compound	symmetry	case	functional	result
BaPtSb	P63/mmc	-	r2SCAN+rVV10	formation enthalpy -1.06 eV atom⁻¹
Mn$_4$Rh	I4/m	-	r2SCAN	cell volume per atom 14.1 Å3/atom
AgAl	P$\bar{3}$m1	-	PBEsol	bulk modulus K 101 GPa
CdCl$_2$	R$\bar{3}$m	(0001)-oriented surface, against: Si	HSE06, with the vacuum from r2SCAN+rVV10	surface ionization potential from the HSE06 hybrid functional 8.83 eV; surface HSE06 electron affinity 3.90 eV
InGaN2	R-3m	+3% uniaxial strain along [0001]	PBEsol	cell volume per atom 11.1 Å3/atom
HfRhPd$_2$	P4/mmm	-	r2SCAN	modulus of rigidity (G) 96 GPa; Young's modulus 251 GPa
BaCa$_3$Pd	Pm$\bar{3}$m	-	r2SCAN	transparency bandwidth above the lowest plasmon energy 0.00 eV; hyperbolic bandwidth 0.00 eV; chroma C* 5; L* value 76; color coordinate a* 5; CIE b* -1
LaMgSb$_2$	P4/nmm	-	r2SCAN+rVV10	cell volume per atom 27.9 Å3/atom
AuI$_2$Cl	C2/m	-	r2SCAN+rVV10	mass density 5.63 g/cm^3; cohesive energy per atom 2.13 eV atom⁻¹
Ba4ZnO2N2	I4/mmm	(110) surface	DD-RSH-CAM, with the vacuum from r2SCAN+rVV10	depth of the valence band maximum below the vacuum level from DD-RSH-CAM 3.15 eV; surface electron affinity (EA) from the DD-RSH-CAM hybrid functional 1.22 eV
zinc-blende MgSe	F-43m	-	PBE	cell volume per atom 26.9 Å3/atom
orthorhombic ZnSnN2	Pna21	-	r2SCAN	mass density 6.52 g/cm^3; E$_{compound}$ − E$_{competing}$ phases -69 meV per atom